Computed values

## tetragonal Hf2AlAsTe2 [#115]
PBE results
unit cell volume: 140.2 Å³
number of formula units Z: 1
volume per atom: 23.36 Å³

## orthorhombic Cs2V2O6·H2O [#57]
r2SCAN results
unit cell volume: 937.6 Å³
number of formula units Z: 4

## tetragonal Er3WN3 [#129]
r2SCAN results
unit cell volume (14 atoms): 200.3 Å³

## TiSiC2 [P63mc]
PBEsol results
unit cell volume: 92.76 Å³
number of atoms in the cell: 8

## rhombohedral Mg2Ti3Pt23 [#166]
r2SCAN results
unit cell volume (hexagonal axes): 1272 Å³
number of formula units Z: 3

## rhombohedral Ti2Ag5 [#166]
MACE-MPA-0 (machine-learned potential) results
unit cell volume (hexagonal axes, Z = 3): 376.9 Å³

## orthorhombic EuP2N4 [#40]
PBE results
unit cell volume: 345.5 Å³
number of atoms in the cell: 28

## rhombohedral CdInGaSiO6 [#146]
PBEsol results
unit cell volume (hexagonal axes, 30 atoms): 321.9 Å³

## monoclinic ordered Mg0.75Zn0.25O [#6]
HSE06 results
unit cell volume (8 atoms): 94.90 Å³

## orthorhombic Ga2Sn4BiAs [#39]
r2SCAN results
unit cell volume (32 atoms): 1008 Å³
volume per atom: 31.49 Å³

## orthorhombic NbVSi [#62]
r2SCAN results
unit cell volume: 175.7 Å³
number of formula units Z: 4

## tetragonal PuAl4 [#139]
r2SCAN results
unit cell volume: 198.3 Å³
number of formula units Z: 2

## monoclinic CaHfW2N6 [#15]
HSE06 results
unit cell volume: 568.4 Å³
number of formula units Z: 4

## ScAlO3 [R3c]
WC results
unit cell volume (hexagonal axes): 294.0 Å³
number of formula units Z: 6
volume per atom: 9.802 Å³

## triclinic La10MgGa9O30 [#2]
r2SCAN results
unit cell volume (Z = 1): 592.0 Å³
volume per atom: 11.84 Å³

## monoclinic ordered Cs2Se0.25S0.25Te0.5 [#10]
PET-OMat-S (machine-learned potential) results
unit cell volume (12 atoms): 657.9 Å³